Simulation summary

compound & space group & functional & calculated band gap E$_g$ [eV] \\
\hline
monoclinic KHgBr$_3$ & C2/c, No. 15 & r2SCAN+rVV10 & 1.82 \\